Formula  Space group  Functional  Result
NbV$_2$O$_6$  P$\bar{1}$  r²SCAN+U  volume of the conventional unit cell 444.6 Å³; number of formula units Z 4; volume per atom 12.35 Å³
ordered Zr$_{0.5}$Ti$_{0.5}$N  R$\bar{3}$m  PET-MAD-S 1.6 (machine-learned potential)  volume of the conventional unit cell (hexagonal axes) 130.2 Å³; number of atoms in the cell 12; volume per atom 10.85 Å³
Pb$_4$GeSn$_3$  Cmm2  LDA  volume of the conventional unit cell 567.6 Å³; number of formula units Z 2
Li2SO  P63mc  WC  volume of the conventional unit cell (Z = 2) 97.95 Å³